Calculated properties

Formula	Theory	Lowest Γ-point phonon frequency excluding acoustic modes (imaginary reported as negative) [cm⁻¹]	Direction-averaged CLTE at 300 K [×10⁻⁶ K⁻¹]	in-plane (⊥ c) coefficient of linear thermal expansion at 300 K [×10⁻⁶ K⁻¹]	Linear thermal expansion coefficient parallel to the c axis at 300 K [×10⁻⁶ K⁻¹]	Thermodynamic Grüneisen parameter γth at 300 K	Isobaric heat capacity at 300 K [J/(mol K)]	observed
hcp iron (Fe)	DFT-PBEsol	252.0	7.175	5.928	9.668	1.831	22.95	Fe (Im-3m): linear thermal expansion coefficient = 11.76 10⁻⁶/K (298 K, high-purity), linear thermal expansion coefficient = 12.1 10⁻⁶/K (298 K), heat capacity = 25 J/(mol K); Fe (bcc, Im-3m): linear thermal expansion coefficient = 11.8 10⁻⁶/K (293 to 313 K), Grüneisen parameter = 1.6 (298 K, from expansion, compressibility and heat capacity)